Sc2Ni2Ge (space group Immm) (+3% biaxial strain in the (010) plane) was studied in HSE03, where its calculated band gap equals 0.0 eV.